C18H15N3O [P21]
functional: r2SCAN+rVV10
electron effective mass at 3° from the c axis: 2.9 m_e
b-axis electron effective mass: 8.2 m_e